Calculated properties

With PET-OMat-S (machine-learned potential), we obtain for Co_Rh in Sr3Au2Rh2Ge4 [C2/m, No. 12] (substitution level 1/6) a substitution energy of 1.06 eV. Calculations on Mn substituting for V in V2W [Fd-3m] (1 in 16) with HSE06 yield a substitution energy of 1.95 eV.